Simulation summary

compound & symmetry & functional & heat of formation [eV atom⁻¹] \\
\hline
BaPdBi2 & Cmcm & PET-OMat-S (machine-learned potential) & -0.64 \\
PbCeF6 & P2/c & r2SCAN & -3.48 \\
Ag2CuAlF6 & C2/m & r2SCAN & -2.26 \\
InClF2 & P42/mnm & r2SCAN & -2.33 \\
CsYTiSe4 & P2_1/m & r2SCAN+rVV10 & -1.69 \\
CeAlGeO & P4/nmm & r2SCAN & -1.83 \\
RbTl2HoBr6 & R3 & r2SCAN+rVV10 & -1.62 \\
TiNb2Pt & Ama2 & r2SCAN & -0.59 \\
AgScSe2 & R-3m & r2SCAN & -1.25 \\
A15 V3Ga & Pm-3n & r2SCAN & -0.23 \\
AgNiAu3Sn & R3m & PBEsol & 0.05 \\
LiIBr2 & R-3m & SevenNet-l3i5 (machine-learned potential) & -0.90 \\
LaCuAs & P6_3/mmc & r2SCAN+D3(BJ) & -1.08 \\
Ti2Ni2Ga & P4/mbm & r2SCAN & -0.51 \\
HfSnSe3 & R-3 & rev-vdW-DF2 & -0.89 \\
Ag8Zn2Ga & C2/m & r2SCAN & -0.01 \\
YMgGa6 & P4/mmm & r2SCAN & -0.27 \\
Ca2MgNpO6 & P2_1/c & r2SCAN & -3.23 \\
CaMg2Pd2 & I4/mmm & r2SCAN & -0.57 \\
WP & I4_1md & r2SCAN & -0.41 \\
Hf3Ni2Cu4 & P-62m & r2SCAN & -0.31 \\
YBO2Se & Cmc2_1 & r2SCAN & -2.71 \\
Cd4Zn6TeS3Se6 & Pm & PBEsol & -0.60 \\
NaMoRe2O6 & P-1 & r2SCAN & -1.66 \\